Calculated properties

We ran DFT (r2SCAN) on rhombohedral Li<sub>4</sub>TaNb<sub>3</sub>O<sub>12</sub> (space group R3) (300 K) and found that its κ<sub>ph</sub> ∥ a is 3.6 W m⁻¹ K⁻¹, its lattice contribution to the b-axis thermal conductivity is 3.6 W m⁻¹ K⁻¹ and its c-axis phonon thermal conductivity k<sub>ph</sub> is 3.9 W m⁻¹ K⁻¹.
When rhombohedral bismuth indate (BiInO<sub>3</sub>) (space group R3c) (300 K) is calculated with DFT (r2SCAN), the lattice thermal conductivity is 4.1 W m⁻¹ K⁻¹, the lattice thermal conductivity without isotope scattering is 4.1 W m⁻¹ K⁻¹, the phonon thermal conductivity κ<sub>ph</sub> in grains of size 100 nm is 2.8 W m⁻¹ K⁻¹, the lattice heat diffusivity is 1.7 mm²/s, the heat capacity at constant volume (C<sub>v</sub>) is 2.39 MJ/(m³ K) and the anharmonic phonon line width in % of frequency (heat-capacity-weighted average) is 4.4.
We ran DFT (r2SCAN) on open-framework Si (Si24) (space group Cmcm) (at 300 K) and found that its lattice thermal conductivity is 65 W m⁻¹ K⁻¹, its lattice thermal conductivity without isotope scattering is 68 W m⁻¹ K⁻¹, its phonon thermal conductivity κ<sub>ph</sub> in grains of size 100 nm is 21 W m⁻¹ K⁻¹, its lattice heat diffusivity is 42 mm²/s, its heat capacity at constant volume (C<sub>v</sub>) is 1.53 MJ/(m³ K) and its anharmonic phonon line width in % of frequency (heat-capacity-weighted average) is 0.33. In experiments on Si (Fd-3m), the thermal conductivity is 149 W/(m K) (from heat flux at 100 K/cm gradient).
We ran DFT (r2SCAN) on orthorhombic YOS (space group Cmce) (600 K) and found that its κ<sub>ph</sub> ∥ a is 1.9 W m⁻¹ K⁻¹, its lattice contribution to the b-axis thermal conductivity is 4.3 W m⁻¹ K⁻¹ and its c-axis phonon thermal conductivity k<sub>ph</sub> is 4.0 W m⁻¹ K⁻¹.
We ran r2SCAN+rVV10 on monoclinic vanadyl trifluoride (VOF<sub>3</sub>) (space group Pc) (300 K) and found that its κ<sub>ph</sub> ∥ a is 1.1 W m⁻¹ K⁻¹, its lattice contribution to the b-axis thermal conductivity is 1.6 W m⁻¹ K⁻¹ and its c-axis phonon thermal conductivity k<sub>ph</sub> is 2.2 W m⁻¹ K⁻¹.
When monoclinic Sr<sub>5</sub>Si<sub>2</sub>N<sub>6</sub> (space group C2/c) (600 K) is calculated with DFT (r2SCAN), the lattice thermal conductivity is 1.1 W m⁻¹ K⁻¹, the lattice thermal conductivity without isotope scattering is 1.1 W m⁻¹ K⁻¹, the phonon thermal conductivity κ<sub>ph</sub> in grains of size 100 nm is 1.0 W m⁻¹ K⁻¹, the lattice heat diffusivity is 0.47 mm²/s, the heat capacity at constant volume (C<sub>v</sub>) is 2.31 MJ/(m³ K) and the anharmonic phonon line width in % of frequency (heat-capacity-weighted average) is 5.2.
We ran r2SCAN+U on rhombohedral chromium trifluoride (CrF<sub>3</sub>) (space group R-3c) (300 K) and found that its lattice thermal conductivity is 19 W m⁻¹ K⁻¹, its lattice thermal conductivity without isotope scattering is 19 W m⁻¹ K⁻¹, its phonon thermal conductivity κ<sub>ph</sub> in grains of size 100 nm is 13 W m⁻¹ K⁻¹, its lattice heat diffusivity is 6.8 mm²/s, its heat capacity at constant volume (C<sub>v</sub>) is 2.83 MJ/(m³ K) and its anharmonic phonon line width in % of frequency (heat-capacity-weighted average) is 1.1.
When spinel nickel orthogermanate (600 K) is calculated with r2SCAN+U, the lattice thermal conductivity is 16 W m⁻¹ K⁻¹, the lattice thermal conductivity without isotope scattering is 17 W m⁻¹ K⁻¹, the phonon thermal conductivity κ<sub>ph</sub> in grains of size 100 nm is 9.3 W m⁻¹ K⁻¹, the lattice heat diffusivity is 4.3 mm²/s, the heat capacity at constant volume (C<sub>v</sub>) is 3.81 MJ/(m³ K) and the anharmonic phonon line width in % of frequency (heat-capacity-weighted average) is 2.2.
When monoclinic lithium zinc orthogermanate (Li<sub>2</sub>ZnGeO<sub>4</sub>) (space group Pc) (600 K) is calculated with DFT (r2SCAN), the κ<sub>ph</sub> ∥ a is 6.7 W m⁻¹ K⁻¹, the lattice contribution to the b-axis thermal conductivity is 5.7 W m⁻¹ K⁻¹ and the c-axis phonon thermal conductivity k<sub>ph</sub> is 5.8 W m⁻¹ K⁻¹.
When triple perovskite barium cobalt tantalate (600 K) is calculated with r2SCAN+U, the κ<sub>ph</sub> ∥ a is 3.2 W m⁻¹ K⁻¹, the lattice contribution to the b-axis thermal conductivity is 3.2 W m⁻¹ K⁻¹ and the c-axis phonon thermal conductivity k<sub>ph</sub> is 2.6 W m⁻¹ K⁻¹.
When Na2CoGeO4 (space group Pmn21) (at 600 K) is calculated with r2SCAN+U, the κ<sub>ph</sub> ∥ a is 6.3 W m⁻¹ K⁻¹, the lattice contribution to the b-axis thermal conductivity is 3.0 W m⁻¹ K⁻¹ and the c-axis phonon thermal conductivity k<sub>ph</sub> is 4.5 W m⁻¹ K⁻¹.
When orthorhombic gallium sesquisulfide (Ga<sub>2</sub>S<sub>3</sub>) (space group Imm2) (600 K) is calculated with DFT (r2SCAN), the lattice thermal conductivity is 6.1 W m⁻¹ K⁻¹, the lattice thermal conductivity without isotope scattering is 6.1 W m⁻¹ K⁻¹, the phonon thermal conductivity κ<sub>ph</sub> in grains of size 100 nm is 4.1 W m⁻¹ K⁻¹, the lattice heat diffusivity is 3.3 mm²/s, the heat capacity at constant volume (C<sub>v</sub>) is 1.83 MJ/(m³ K) and the anharmonic phonon line width in % of frequency (heat-capacity-weighted average) is 2.3.
When zinc-blende AlP (space group F-43m) (at 300 K) is calculated with DFT (r2SCAN), the lattice thermal conductivity is 110 W m⁻¹ K⁻¹, the lattice thermal conductivity without isotope scattering is 110 W m⁻¹ K⁻¹, the phonon thermal conductivity κ<sub>ph</sub> in grains of size 100 nm is 37 W m⁻¹ K⁻¹, the lattice heat diffusivity is 65 mm²/s, the heat capacity at constant volume (C<sub>v</sub>) is 1.65 MJ/(m³ K) and the anharmonic phonon line width in % of frequency (heat-capacity-weighted average) is 0.28. In experiments on it, the thermal conductivity is 0.9 W/(cm K) (300 K).
We ran DFT (r2SCAN) on rhombohedral BiScIn<sub>2</sub>O<sub>6</sub> (space group R3) (600 K) and found that its κ<sub>ph</sub> ∥ a is 2.4 W m⁻¹ K⁻¹, its lattice contribution to the b-axis thermal conductivity is 2.4 W m⁻¹ K⁻¹ and its c-axis phonon thermal conductivity k<sub>ph</sub> is 2.3 W m⁻¹ K⁻¹.
When DyPS4 (space group I41/acd) (at 300 K) is calculated with DFT (r2SCAN), the lattice thermal conductivity is 1.5 W m⁻¹ K⁻¹, the lattice thermal conductivity without isotope scattering is 1.5 W m⁻¹ K⁻¹, the phonon thermal conductivity κ<sub>ph</sub> in grains of size 100 nm is 1.0 W m⁻¹ K⁻¹, the lattice heat diffusivity is 0.97 mm²/s, the heat capacity at constant volume (C<sub>v</sub>) is 1.56 MJ/(m³ K) and the anharmonic phonon line width in % of frequency (heat-capacity-weighted average) is 3.3.
When TeO2 (space group C2/c) (at 300 K) is calculated with r2SCAN+rVV10, the lattice thermal conductivity is 6.3 W m⁻¹ K⁻¹, the lattice thermal conductivity without isotope scattering is 6.4 W m⁻¹ K⁻¹, the phonon thermal conductivity κ<sub>ph</sub> in grains of size 100 nm is 4.4 W m⁻¹ K⁻¹, the lattice heat diffusivity is 3.0 mm²/s, the heat capacity at constant volume (C<sub>v</sub>) is 2.07 MJ/(m³ K) and the anharmonic phonon line width in % of frequency (heat-capacity-weighted average) is 1.9. When TeO2 (paratellurite, P41212) is measured, the thermal conductivity is 3 W/(m K) (single crystal).
We ran r2SCAN+U on SrCo2V2O8 (space group I41cd) (at 600 K) and found that its lattice thermal conductivity is 1.3 W m⁻¹ K⁻¹, its lattice thermal conductivity without isotope scattering is 1.3 W m⁻¹ K⁻¹, its phonon thermal conductivity κ<sub>ph</sub> in grains of size 100 nm is 1.2 W m⁻¹ K⁻¹, its lattice heat diffusivity is 0.41 mm²/s, its heat capacity at constant volume (C<sub>v</sub>) is 3.11 MJ/(m³ K) and its anharmonic phonon line width in % of frequency (heat-capacity-weighted average) is 6.8.